First-principles data

According to r2SCAN, PuZnF6 (Fm-3m, cubic) has an E above hull of 90 meV per atom, an atomization energy per atom of 4.56 eV per atom, a density ρ of 4.88 g/cm3 and a formation energy with SOC of -3.356 eV per atom.
According to r²SCAN+rVV10, LaK3P2S8 (P2_1/c, monoclinic) has an E above hull of 0.0 meV per atom, an atomization energy per atom of 4.05 eV per atom and a density ρ of 2.62 g/cm3.